First-principles data

rhombohedral SnB [R3m]; PET-OMat-S (machine-learned potential); unit-cell volume (hexagonal axes, Z = 6) 206.0 Å³
Ti2In [I4/mmm]; PET-OMat-S (machine-learned potential); unit cell volume 112.2 Å³; number of atoms in the cell 6